Calculated properties

* Sn3Ca5H (I4/mcm): r2SCAN+rVV10 cell volume 983.9 Å³, number of atoms in the cell 36, volume per atom 27.33 Å³